First-principles data

DFT (r2SCAN) predicts that Hg-1201 (Ba2CuHgO4) (P4/mmm) has an rms vibrational amplitude of oxygen in the c direction at 298 K of 0.110 Å and an rms vibrational amplitude of oxygen in a direction perpendicular to c at 298 K of 0.110 Å. HSE06+BSE predicts that MgC2 (C2/m) has a binding energy of the lowest zero-momentum exciton of 0.867 eV, a lowest bright exciton energy of 4.313 eV and an index of refraction at 589 nm (excitons included) of 2.214. DFT (r2SCAN) gives strontium titanium oxide (SrTiO3) (P21/m) a titanium 3d occupation number per atom of 2.0, an occupied Ti 3d band centre relative to the VBM of -2.27 eV, an oxygen 2p occupation number per atom of 5.0 and an occupied O 2p band centre relative to the VBM of -1.49 eV. WC gives SnCu3 (P63/mmc) a density of electronic states g(E) within roughly 0.4 eV on either side of the Fermi level of 0.260 states/eV per atom. r2SCAN+U gives CoLa2O5 (P1) an avg. Bader vol. (La) of 18.9 Å³, an avg. Bader vol. (Co) of 9.0 Å³ and an avg. Bader vol. (O) of 14.9 Å³. DFT (r2SCAN) predicts that W2Yb2C3 (C2/m) has a Vzz at the W nucleus of -15.5 ×10²¹ V/m² and a tungsten electric field gradient (EFG) asymmetry parameter of 0.86. DFT (r2SCAN) gives the (11-20) surface of AuInSn2 (R3m) (4.3 Å film) (remark: doubtful) a density of electronic states g(E) within roughly 0.2 eV on either side of the Fermi level of 0.474 states/eV per atom. DFT (r2SCAN) gives In4Pd2La (Pnma) an indium 5s occupation number per atom of 1.1, an indium 5s band centre (filled states only, Fermi level at zero) of -5.61 eV, an indium 5p occupation number per atom of 1.9 and an indium 5p band centre (filled states only, Fermi level at zero) of -2.86 eV. r2SCAN+rVV10 predicts that Ga2TeS2 (Cc) (at 600 K) has a median mean free path Λ of thermal energy carriers of 40 nm, a median speed of heat-carrying phonons of 2.0 km/s and a median phonon scattering time for heat-carrying modes of 18 ps. r2SCAN+rVV10 gives trigonal BaZnO2(10-12) on top of cubic Ge(110), lattice match 2 a work of separation of 1.68 J/m², a closest atomic contact across the interface of 1.81 Å and an interface dipole Δ of -1.93 eV. r2SCAN+rVV10 predicts that Bi2La4SbP (P2/m) has a solar absorptivity of the opaque material of 62 %, a luminous transmittance of a 10 nm thick film of 42 %, a hyperbolic window width of 0.00 eV and a mean ε2 over 800–2500 nm (interband only, no Drude term) of 12. DFT (r2SCAN) gives Pd4ScSb (C2/m) a C46 of -11.3 GPa. DFT (r2SCAN) predicts that LaCoZn (C2/m) has a mean combined spin moment of each Co atom and the polarization it induces of 0.87 μ_B. DFT (r2SCAN) gives Pt2CuCa7O12 (C2) a rate of change of the band gap with pressure of -3.4 meV/GPa, a calculated bandgap volume deformation potential αV of 0.39 eV, a calculated direct-gap volume deformation potential aV of 0.02 eV, a volume scaling exponent of the magnetic moment of 0.11 and a bulk modulus B of 116 GPa. DFT (r2SCAN) gives Zn3Cu8Sr3 (Immm) an unscreened Drude ħω_p of 4.35 eV, a smallest principal Drude plasma energy ħω_p of 2.52 eV, a lowest-energy plasmon of 10.57 eV, a −ε1/ε2 at 633 nm of 1.2, a solar absorptivity of the opaque material of 29 % and a luminous transmittance of a 10 nm thick film of 40 %. DFT (r2SCAN) predicts that Sn2IrNiLa (P4/nmm) has a color coordinate L* of 77, a CIELAB a* of -1, a yellowness (b*) of 9 and a chroma C* of 9. DFT (r2SCAN) gives GaRhMg2Sr (P4/mmm) an interband ε2 at 0.5 eV of 4.6, an interband ε2 at 0.75 eV of 7.4, an interband ε2 at 1 eV of 11, an interband ε2 at 1.25 eV of 12, an interband ε2 at 1.5 eV of 9.7 and an interband ε2 at 2 eV of 10. DFT (r2SCAN) gives Ca3B2S6 (C2/c) a Vzz at the B nucleus of 2.61 ×10²¹ V/m², a boron electric field gradient (EFG) asymmetry parameter of 0.04, a B quadrupolar coupling constant CQ (absolute value) of 2.56 MHz and a highest-frequency B NQR line of 1.28 MHz. DFT (r2SCAN) predicts that Pd2Mg9Y3 (Immm) has a C_abs/V of a small sphere in water (400–700 nm) of 25 μm²/μm³ and a C_abs/V of a small sphere in water (700–1350 nm) of 5.0 μm²/μm³. DFT (r2SCAN) predicts that InZn2AgS4 (I-42m) has a highest LO frequency of the IR-active modes of 356 cm-1. r2SCAN+rVV10 gives Te3Se (Im-3m) an interband ε2 at 0.5 eV of 115, an interband ε2 at 0.75 eV of 37, an interband ε2 at 1 eV of 14, an interband ε2 at 1.25 eV of 7.2, an interband ε2 at 1.5 eV of 4.2 and an interband ε2 at 2 eV of 2.0. DFT (r2SCAN) gives Al2CdSiO6 (C2/c) a conduction-band effective mass normal to the (001) plane of 0.42 m0, a conduction-band effective mass along b of 0.46 m0 and an effective mass of electrons along the crystallographic a axis of 0.52 m0. r2SCAN+rVV10 predicts that ordered SnSe1.5S0.5 (R-3m) has an energy above the convex hull of 10 meV/atom, a cohesive energy (E_coh) of 3.47 eV per atom, a calculated density of 5.40 g/cm³ and an E_form (SOC) of -0.448 eV per atom. DFT (r2SCAN) predicts that CrGa (Pm-3m) has a density of electronic states g(E) within roughly 0.4 eV on either side of the Fermi level of 0.357 states/eV per atom, a Voigt–Reuss–Hill shear modulus of 33.45 GPa, a Hill-averaged Young's modulus of 90.02 GPa, a maximum local spin moment of 3.659 μ_B and a Hill-averaged Poisson ratio of 0.346. r2SCAN shifted to the HSE06 gap predicts that NbLa3O7 (Pnma) has a photon energy at which the direct absorption coefficient reaches 1 μm⁻¹ of 4.74 eV, a calculated onset–gap separation (E_onset − E_gap) of 0.26 eV, a photon energy at which the direct absorption coefficient reaches 10 μm⁻¹ of 5.07 eV, an optical absorption coefficient for vertical transitions at a wavelength of 589 nm of 0.00 per μm and a photovoltaic efficiency limit of a 0.5 μm film from direct optical transitions of 0.0 %. r2SCAN+rVV10 predicts that SrSe2 (I4/mcm) (at 300 K) has a median mean free path Λ of thermal energy carriers of 13 nm, a median speed of heat-carrying phonons of 2.1 km/s and a median phonon scattering time for heat-carrying modes of 6.2 ps. DFT (r2SCAN) gives GaMg2PN4 (Pmn21) a Ga quadrupolar coupling constant CQ (absolute value) of 13.6 MHz, a highest-frequency Ga NQR line of 7.85 MHz, a Vzz at the P nucleus of -0.87 ×10²¹ V/m² and a phosphorus electric field gradient (EFG) asymmetry parameter of 0.31. DFT (r2SCAN) gives the (103) surface of LaCo2Ge2 (I4/mmm) a γ_surf of 1.14 J/m². DFT (r2SCAN) predicts that amorphous 56.7HfO2·40.2BaO·3.1La2O3 (remark: a learned potential made the glass) has an εs of 15.485. r2SCAN+rVV10 gives Ni(111) on LaScO3(001) (orthorhombic perovskite structure) (remark: this method failed a lab check: a work of adhesion's change between two substrates) a work of separation of 1.65 J/m², a work of adhesion (limited to the metal's work of cohesion) of 1.65 J/m² and an angle of contact of 109 deg. DFT (r2SCAN) gives the SnAg2BaS4 (10-12) surface (P3121) a γ_surf of 0.46 J/m². hybrid DFT (HSE06) gives WLu2O6 (P2/c) a κL along the highest-κL direction (BTE, HSE06, 300 K) of 5.06 W m-1 K-1.